PET-OMat-S (machine-learned potential) predicts that VPtSi (No. 216) has a unit-cell volume (Z = 4) of 197.5 Å³.
DFT-PBEsol predicts that Ti2RuAl (Pmma) has a unit-cell volume (8 atoms) of 118.5 Å³.
DFT-HSE06 predicts that TiMnTe8 (No. 89) (remark: doubtful: it relaxed to a cell whose proportions differ from the given one's by over 8%) has a unit cell volume of 306.1 Å³ and a number of formula units Z of 1.
DFT-r2SCAN predicts that Li4Pd2SiAs (No. 115) has a unit cell volume of 107.0 Å³ and a number of atoms in the cell of 8.
MACE-MPA-0 (machine-learned potential) predicts that CuP2 (No. 14) has a cell volume of 194.5 Å³ and a number of atoms in the cell of 12.
rev-vdW-DF2 gives Cd2SiO4 (No. 70) a unit cell volume of 709.5 Å³, a number of formula units Z of 8 and a volume per atom of 12.67 Å³.
DFT (LDA) predicts that VGe2 (No. 180) has a cell volume V (9 atoms) of 124.6 Å³.
SevenNet-0 (machine-learned potential) gives In2Al2NP3 (No. 156) a unit-cell volume (8 atoms) of 164.4 Å³.
BEEF-vdW predicts that RhCu6 (No. 166) has a unit cell volume (hexagonal axes, 21 atoms) of 267.0 Å³.
DFT-r2SCAN predicts that Ti2PdAl8 (No. 123) has a cell volume (11 atoms) of 175.8 Å³ and a volume per atom of 15.98 Å³.
r2SCAN+U predicts that BaVO3 (P1) has a unit-cell volume (25 atoms) of 326.0 Å³.
MACE-MPA-0 (machine-learned potential) predicts that CuZn5O6 (P31m) has a cell volume of 148.4 Å³ and a number of formula units Z of 1.
DFT-r2SCAN gives ThHg2 (No. 194) a conventional cell volume of 155.2 Å³ and a number of formula units Z of 2.
r2SCAN+rVV10 predicts that Cs2FeSe2 (No. 72) has a volume of the unit cell of 689.2 Å³ and a number of formula units Z of 4.
DFT-PBEsol gives HgZn3S2Te2 (No. 8) a unit-cell volume of 397.8 Å³, a number of formula units Z of 2 and a volume per atom of 24.87 Å³.
DFT-r2SCAN predicts that W2Al (No. 140) has a unit cell volume of 183.2 Å³ and a number of formula units Z of 4.
MACE-MPA-0 (machine-learned potential) gives InAl5 (C2/m) a volume of the unit cell (12 atoms) of 217.1 Å³.
r2SCAN+rVV10 gives ZnGa2SnAs4 (No. 121) a cell volume V (Z = 2) of 379.4 Å³ and a volume per atom of 23.71 Å³.
DFT-r2SCAN predicts that NaV4O8 (I-4) has a unit cell volume (Z = 8) of 1144 Å³.
mBEEF gives MgHg2SSe2 (No. 36) a unit cell volume (24 atoms) of 651.2 Å³.
DFT-r2SCAN predicts that Ge3Si5 (No. 8) has a cell volume V of 336.8 Å³ and a number of formula units Z of 2.
DFT-r2SCAN gives Sn2Ge3Pb7 (P3m1) a unit cell volume of 426.3 Å³ and a number of formula units Z of 1.
r2SCAN+rVV10 gives Y(OH)2F (No. 59) a cell volume V of 118.0 Å³ and a number of atoms in the cell of 12.
r2SCAN+D3(BJ) predicts that AgC2S2O6F6 (No. 2) has a volume of the unit cell (17 atoms) of 229.6 Å³ and a volume per atom of 13.51 Å³.
PET-OMAD-S (machine-learned potential) gives zinc-blende CuCl (No. 216) a cell volume V of 147.8 Å³ and a number of atoms in the cell of 8.
DFT-PBEsol gives Sr2Ta2O7 (No. 36) a unit cell volume of 613.3 Å³ and a number of formula units Z of 4.
DFT-PBEsol predicts that Ca2NiN2 (No. 139) (remark: doubtful: it relaxed to a cell whose proportions differ from the given one's by over 8%) has a unit cell volume (Z = 2) of 148.7 Å³.
rigid-ion Morse (force field) predicts that SrAl4O7 (No. 15) has a unit cell volume of 601.3 Å³ and a number of atoms in the cell of 48.
DFT-HSE06 predicts that NiCu5 (Cmmm) has a unit cell volume of 139.9 Å³ and a number of atoms in the cell of 12.
DFT (LDA) gives Ti2Se (No. 194) a unit cell volume of 98.85 Å³ and a number of formula units Z of 2.
DFT-r2SCAN predicts that chalcopyrite AgGaSe2 has a cell volume V of 398.0 Å³ and a number of formula units Z of 4.
r2SCAN+D3(BJ) gives Hg3Sb2Br2 (No. 2) a conventional cell volume (Z = 1) of 239.9 Å³ and a volume per atom of 34.27 Å³.